DFT results

formula	symmetry	case	method	result
Ge3Si3C2	Pmm2	at 6 GPa	DFT-r2SCAN	longest Si–X distance (X = first-shell neighbor) 2.288 Å; volumetric strain -4.375 %
Ca2Co2SiN	Immm	-1.5% biaxial strain in the (010) plane	DFT-r2SCAN	longest Si–X distance (X = first-shell neighbor) 2.239 Å; strain along the (010) plane normal 0.702 %